Computed values

crystal & symmetry & case & expt. & method & remark & result \\
\hline
Ba(NO$_{3}$)Cl & Pnma, No. 62 & dysprosium substitutional on barium & - & r2SCAN with HSE06 band edges & further charges may be stable & zero phonon line (hole capture at charge -1) 3.50 eV; relaxation energy (hole capture at charge -1) 2.15 eV; emission peak if radiative (hole capture at charge -1) 1.36 eV; emission width at 300 K (hole capture at charge -1) 0.85 eV \\
Mg3Ni2 & R-3 & - & - & r²SCAN & - & states at the Fermi level 0.50 per eV per atom \\
amorphous Zn74Ga26 oxide & - & - & - & r2SCAN+rVV10 & a learned potential made the glass & Cahill-Pohl minimum thermal conductivity at 300 K 0.96 W/(m K); Cahill-Pohl minimum thermal conductivity at high temperature 1.1 W/(m K); longitudinal speed of sound 5.20 km/s; transverse speed of sound 2.57 km/s \\
KSrVO4 & Pnma & - & - & r²SCAN & elastically unstable & density 3.72 g/cm³ \\
Ni$_{15}$Zn$_{4}$Sn & P4/mmm, No. 123 & - & - & r²SCAN & - & magnetic moment 0.31 μB/atom \\
LiMo2SbO8 & C2/c & - & - & r²SCAN & - & elastic constant (C44) 34.0 GPa; elastic constant (C55) 50.2 GPa; elastic constant (C66) 45.3 GPa; elastic constant (C15) 5.4 GPa; elastic constant (C25) -3.2 GPa; elastic constant (C35) 2.9 GPa \\
TiN(001) deposited on polar orthorhombic hafnia-type ZrO$_{2}$(210) & - & - & TiN on ZrO2: Schottky barrier for electrons = 2 eV (film, in ZrO2/SrO/ZrO2 capacitor stack, approximate, internal photoemission) & r2SCAN+rVV10 with HSE06 band edges & - & electron barrier 1.24 eV \\
Ba$_{2}$Sr$_{4}$Bi$_{3}$O$_{2}$ & I4/mmm, No. 139 & - & - & r2SCAN+rVV10 & metallic, and in good metals electrons carry most of the heat & bulk over shear modulus 2.19; longitudinal sound speed 3.21 km/s; transverse sound speed 1.71 km/s; mean sound speed 1.91 km/s; Debye temperature 179 K; minimum lattice thermal conductivity 0.36 W/(m K) \\
Fe$_{5}$Ga$_{3}$Ge$_{2}$ & C2/m, No. 12 & - & - & r²SCAN & - & largest atomic moment 2.51 μB; magnetisation 0.00 T; size of the spin polarisation at Fermi level 0.00 %; lead of parallel spins over the best other order -152 meV per magnetic atom \\
Ba$_{4}$TiIr$_{2}$O$_{10}$ & Cmc2$_{1}$, No. 36 & - & - & r²SCAN & - & energy above hull 0.0 meV/atom; cohesive energy 5.72 eV/atom; density 7.49 g/cm³; formation energy with spin-orbit coupling -2.470 eV/atom \\
Au2O3 & Fdd2 & holes & - & HSE06 + SOC & - & Seebeck coefficient at 900 K (doping 1e+18 per cm³) 813 μV/K; Seebeck coefficient at 900 K (doping 1e+19 per cm³) 615 μV/K; Seebeck coefficient at 900 K (doping 1e+20 per cm³) 417 μV/K; Seebeck coefficient at 900 K (doping 1e+21 per cm³) 222 μV/K \\
ZrNiAuAl & - & (10$\bar{1}$0) surface slab, thickness of about 11 Å, with substitution of the outermost Au by Pd & - & r²SCAN & - & calculated band gap 0.00 eV \\
ZrTiSe$_{2}$H$_{2}$Br$_{2}$ & R3m, No. 160 & 1/1 SL & - & PBEsol+DMFT & - & largest lasting moment of a d shell in the paramagnet 0.039 μB; largest instantaneous moment of a d shell 1.511 μB \\
Zr$_{3}$SnN & Cmcm, No. 63 & - & - & r²SCAN & - & formation energy -1.14 eV/atom \\
RbCaAs & P4/nmm & - & - & r2SCAN+rVV10 & - & distance to the next valence band 0.00 eV \\
Cu$_{4}$AuAl & C2/m, No. 12 & - & - & r²SCAN & - & unscreened plasma energy of free electrons 8.16 eV; least unscreened plasma energy over polarisations 7.93 eV; lowest plasmon 11.58 eV; plasmonic quality −ε1/ε2 at 633 nm 2.1; sunlight absorbed by an opaque piece 22 %; daylight through a 10 nm film 44 % \\
BaYF$_{5}$ & C2/c, No. 15 & - & - & r²SCAN & - & isochoric specific heat at 298 K 0.482 J/(g K) \\
SrPbMo$_{2}$O$_{8}$ & I$\bar{4}$m2, No. 119 & - & - & r²SCAN & - & mean Bader basin volume (Sr) 16.8 Å³; mean Bader basin volume (Pb) 20.6 Å³; mean Bader basin volume (Mo) 11.2 Å³; mean Bader basin volume (O) 18.0 Å³ \\
amorphous Si31Te69 & - & - & - & r2SCAN+rVV10 & a learned potential made the glass & density 4.454 g/cm³; Young's modulus 16.815 GPa; mean coordination 2.670; mean bond length 2.559 Å; formation energy 0.024 eV/atom \\
InAlP$_{2}$ & I$\bar{4}$2d, No. 122 & mobile electrons & - & HSE06 + SOC & - & highest power factor over relaxation time (with a coefficient of at least 100 microvolt per K, 300 K) 7.4 ×10¹⁰ W/(m K² s); highest power factor over relaxation time (with a coefficient of at least 100 microvolt per K, 600 K) 29 ×10¹⁰ W/(m K² s) \\
BaSr$_{3}$Bi$_{4}$O$_{12}$ & P1, No. 1 & - & - & HSE06 + SOC & - & undoped conductivity over relaxation time (best conducting, 600 K) 0.00083 ×10¹⁸ per Ω m s; undoped conductivity over relaxation time (best conducting, 900 K) 0.033 ×10¹⁸ per Ω m s; undoped conductivity over relaxation time (second, 600 K) 0.00063 ×10¹⁸ per Ω m s; undoped conductivity over relaxation time (second, 900 K) 0.027 ×10¹⁸ per Ω m s; undoped conductivity over relaxation time (third, 600 K) 0.00046 ×10¹⁸ per Ω m s; undoped conductivity over relaxation time (third, 900 K) 0.020 ×10¹⁸ per Ω m s \\
La2Co3RuAs4 & P-4m2 & - & - & r²SCAN & - & quadrupole coupling size (Ru) 29.5 MHz; highest NQR line (Ru) 8.85 MHz \\
wurtzite BAs & - & - & - & r²SCAN & signs depend on the cell's orientation & electrons' part of the Pockels coefficient (r33) 0.45 pm/V; electrons' part of the Pockels coefficient (r13) -0.25 pm/V; electrons' part of the Pockels coefficient (r51) -0.23 pm/V \\
o-HfO$_{2}$ & Pca2$_{1}$, No. 29 & (100) plane strained biaxially by +1% & - & SCAN+rVV10 & - & energy relative to the unstrained cell 3.130 meV/atom; mean in-plane stress, positive in tension 4.969 GPa \\